Calculated properties

With DFT (r2SCAN), we obtain for La₂NiSn (Pnma) a mean Bader basin volume (La) of 26.1 Å³, a mean Bader basin volume (Ni) of 19.4 Å³ and a mean Bader basin volume (Sn) of 40.9 Å³.
With DFT (r2SCAN), we obtain for Pd2Au8In (C2/m) a mean Bader basin volume (Pd) of 15.5 Å³, a mean Bader basin volume (Au) of 18.1 Å³ and a mean Bader basin volume (In) of 14.7 Å³.
Calculations on SrIr2In9 (P6/mmm) with DFT (r2SCAN) yield a mean Bader basin volume (Sr) of 24.2 Å³, a mean Bader basin volume (Ir) of 23.3 Å³ and a mean Bader basin volume (In) of 24.8 Å³.
With r²SCAN+rVV10, we obtain for Be(NO₃)₂·4H₂O (I-42d) a mean Bader basin volume (N) of 5.5 Å³, a mean Bader basin volume (H) of 1.5 Å³, a mean Bader basin volume (Be) of 1.3 Å³ and a mean Bader basin volume (O) of 16.7 Å³.
Calculations on Y₄Rh₂InGe₄ (C2/m) with DFT (r2SCAN) yield a mean Bader basin volume (Y) of 16.0 Å³, a mean Bader basin volume (Rh) of 21.0 Å³, a mean Bader basin volume (In) of 29.2 Å³ and a mean Bader basin volume (Ge) of 22.6 Å³.
With DFT (r2SCAN), we obtain for Mg5AuZn4 (P4/mmm) a mean Bader basin volume (Mg) of 6.2 Å³, a mean Bader basin volume (Au) of 30.9 Å³ and a mean Bader basin volume (Zn) of 28.0 Å³.
Calculations on PdAg₃ (Pmmn) with DFT (r2SCAN) yield a mean Bader basin volume (Pd) of 17.3 Å³ and a mean Bader basin volume (Ag) of 16.4 Å³.
With DFT (r2SCAN), we obtain for SmBiW₂O₉ (Pnma) a mean Bader basin volume (Sm) of 15.0 Å³, a mean Bader basin volume (Bi) of 20.3 Å³, a mean Bader basin volume (W) of 9.7 Å³ and a mean Bader basin volume (O) of 14.4 Å³.
With r²SCAN+rVV10, we obtain for Pb₂Ti₃O₈ (C2/m) a mean Bader basin volume (Pb) of 23.1 Å³, a mean Bader basin volume (Ti) of 6.9 Å³ and a mean Bader basin volume (O) of 13.8 Å³.
With r²SCAN+rVV10, we obtain for C9H12N6OS (P-1) a mean Bader basin volume (C) of 7.5 Å³, a mean Bader basin volume (H) of 4.8 Å³, a mean Bader basin volume (O) of 18.2 Å³, a mean Bader basin volume (N) of 14.7 Å³ and a mean Bader basin volume (S) of 28.3 Å³.
With DFT (r2SCAN), we obtain for CaCu₁₀In (Pmmm) a mean Bader basin volume (Ca) of 13.0 Å³, a mean Bader basin volume (Cu) of 13.9 Å³ and a mean Bader basin volume (In) of 19.1 Å³.
Calculations on LaSbO (C2/m) with DFT (r2SCAN) yield a mean Bader basin volume (La) of 21.1 Å³, a mean Bader basin volume (Sb) of 35.4 Å³ and a mean Bader basin volume (O) of 14.9 Å³.